Calculated properties

Formula, Space group, Functional, Result
FrHgAs, P63/mmc, r²SCAN+rVV10, field gradient Vzz (Fr) -24.4 ×10²¹ V/m²; field gradient's asymmetry (Fr) 0.00; field gradient Vzz (As) -22.2 ×10²¹ V/m²; field gradient's asymmetry (As) 0.00; quadrupole coupling size (As) 167 MHz; highest NQR line (As) 83.5 MHz
Tl4InSbCl12, P4/mmm, r²SCAN+rVV10, field gradient Vzz (Sb) 1.53 ×10²¹ V/m²; field gradient's asymmetry (Sb) 0.00; quadrupole coupling size (Sb) 20.1 MHz; highest NQR line (Sb) 6.04 MHz
Sm2MnTiO6, P21/c, r²SCAN+U, field gradient Vzz (Mn) 0.88 ×10²¹ V/m²; field gradient's asymmetry (Mn) 0.91; quadrupole coupling size (Mn) 7.01 MHz; highest NQR line (Mn) 1.88 MHz; field gradient Vzz (Ti) 1.33 ×10²¹ V/m²; field gradient's asymmetry (Ti) 0.77
Ta2NbPt3, Pmma, r2SCAN, field gradient Vzz (Ta) -3.96 ×10²¹ V/m²; quadrupole coupling size (Ta) 304 MHz; highest NQR line (Ta) 60.9 MHz; field gradient Vzz (Nb) -2.98 ×10²¹ V/m²
Rb4ThPu3Se8, R-3m, r²SCAN+rVV10, field gradient Vzz (Th) 9.88 ×10²¹ V/m²; field gradient's asymmetry (Th) 0.00; quadrupole coupling size (Th) 743 MHz; highest NQR line (Th) 223 MHz
Zr2Rh2Ga, Immm, r2SCAN, field gradient Vzz (Ga) 11.2 ×10²¹ V/m²; field gradient's asymmetry (Ga) 0.77; quadrupole coupling size (Ga) 46.2 MHz; highest NQR line (Ga) 25.3 MHz
FeB, I41/amd, r2SCAN, field gradient Vzz (Fe) -2.02 ×10²¹ V/m²; field gradient's asymmetry (Fe) 0.09; field gradient Vzz (B) 0.40 ×10²¹ V/m²; field gradient's asymmetry (B) 0.82; quadrupole coupling size (B) 0.390 MHz; highest NQR line (B) 0.216 MHz
Ta3V2B6, Cmmm, r2SCAN, field gradient Vzz (V) 1.06 ×10²¹ V/m²; field gradient's asymmetry (V) 0.98; quadrupole coupling size (V) 1.34 MHz; highest NQR line (V) 0.257 MHz
Ag2PbHgCl6, R3, r²SCAN+rVV10, field gradient Vzz (Pb) 5.83 ×10²¹ V/m²; field gradient's asymmetry (Pb) 0.00
CaIr4Sn6, I-42m, r2SCAN, field gradient Vzz (Ca) 4.03 ×10²¹ V/m²; field gradient's asymmetry (Ca) 0.00; quadrupole coupling size (Ca) 3.98 MHz; highest NQR line (Ca) 0.853 MHz
Li2YNpTe4, P2/m, r²SCAN+rVV10, field gradient Vzz (Y) -0.49 ×10²¹ V/m²; field gradient's asymmetry (Y) 0.05
RbScCr2O8, P-3m1, r2SCAN, field gradient Vzz (Rb) -3.22 ×10²¹ V/m²; field gradient's asymmetry (Rb) 0.00; quadrupole coupling size (Rb) 10.4 MHz; highest NQR line (Rb) 5.19 MHz; field gradient Vzz (Sc) -1.09 ×10²¹ V/m²; field gradient's asymmetry (Sc) 0.00
BaSr2Ag2Sn2, R-3m, r2SCAN, field gradient Vzz (Ba) -0.16 ×10²¹ V/m²; field gradient's asymmetry (Ba) 0.00; quadrupole coupling size (Ba) 0.899 MHz; highest NQR line (Ba) 0.449 MHz; field gradient Vzz (Sr) 3.02 ×10²¹ V/m²; field gradient's asymmetry (Sr) 0.00
Sc4RhPd2Zn, R-3m, r2SCAN, field gradient Vzz (Rh) 0.53 ×10²¹ V/m²; field gradient's asymmetry (Rh) 0.00; field gradient Vzz (Pd) -0.76 ×10²¹ V/m²; field gradient's asymmetry (Pd) 0.00; quadrupole coupling size (Pd) 12.2 MHz; highest NQR line (Pd) 3.65 MHz
BaRh2AsP, Cmcm, r2SCAN, field gradient Vzz (Ba) -8.38 ×10²¹ V/m²; field gradient's asymmetry (Ba) 0.03; quadrupole coupling size (Ba) 47.8 MHz; highest NQR line (Ba) 23.9 MHz; field gradient Vzz (Rh) 4.12 ×10²¹ V/m²; field gradient's asymmetry (Rh) 0.89
MgNi4Sb, F-43m, r2SCAN, field gradient Vzz (Mg) 0.00 ×10²¹ V/m²; field gradient Vzz (Ni) -4.60 ×10²¹ V/m²; field gradient's asymmetry (Ni) 0.00; quadrupole coupling size (Ni) 18.0 MHz; highest NQR line (Ni) 9.00 MHz; field gradient Vzz (Sb) 0.00 ×10²¹ V/m²